| compound | symmetry | functional | bulk modulus B$_{0}$ [GPa] |
|---|---|---|---|
| trigonal MnBiSbO$_{6}$ | P$\bar{3}$1c, No. 163 | r2SCAN+U | 155 |
| rhombohedral PtTa$_{2}$C | R$\bar{3}$m, No. 166 | r2SCAN meta-GGA | 268 |
| orthorhombic Bi$_{2}$Hf$_{3}$Sb | Cmcm, No. 63 | r2SCAN meta-GGA | 100 |
| Cs2MgSiTe4 | I-42m | r2SCAN+rVV10 | 20 |
| Cs5F4Cl | C2/m | DFT (PBEsol) | 19 |
| AgGa6Al12 | R-3 | r2SCAN meta-GGA | 71 |
| Cs2CdS2 | Ibam | SevenNet-0+D3(BJ) (machine-learned potential) | 21 |
| MgTiNi2Bi2 | I-42d | r2SCAN meta-GGA | 100 |
| tetragonal InNbTi$_{2}$ | P4/mmm, No. 123 | MACE-MPA-0 (machine-learned potential) | 118 |
| monoclinic C$_{6}$H$_{6}$CuN$_{2}$O$_{4}$ | C2/c, No. 15 | r2SCAN+rVV10 | 32 |
| orthorhombic lanthanum titanium trioxide (LaTiO$_{3}$) | Imma, No. 74 | MACE-MPA-0 (machine-learned potential) | 179 |
| rhombohedral ordered GeTe$_{0.75}$S$_{0.25}$ | R$\bar{3}$m, No. 166 | r2SCAN+rVV10 | 29 |